Computed values

crystal, space group, functional, result
AgCoCl3, Cmc2_1, r²SCAN+D3(BJ), cell volume 468.0 Å³; number of formula units Z 4; volume per atom 23.40 Å³
Ba3V4O13, C2/c, r²SCAN+U, unit cell volume (80 atoms) 1352 Å³
wolframite-type ScTaO4, P2/c, GGA-PBE, unit cell volume (12 atoms) 143.1 Å³
Ba5CaMg4, P4/mmm, r²SCAN, cell volume 445.7 Å³; number of formula units Z 1
ScAlSi, I4/mmm, r²SCAN, unit cell volume (12 atoms) 206.6 Å³
Sr2Cu2ThSe5, C2/m, r²SCAN+rVV10, unit-cell volume (Z = 2) 493.2 Å³
SnNiPF, P4/mmm, LDA+U, cell volume V 65.29 Å³; number of atoms in the cell 4; volume per atom 16.32 Å³
FeCo4Al5, P4/mmm, r²SCAN, unit cell volume 116.1 Å³; number of formula units Z 1; volume per atom 11.61 Å³